LiCd2BrCl4 in Cm by TASK => calculated min. direct gap minus E_g (TASK mGGA) 0.16 eV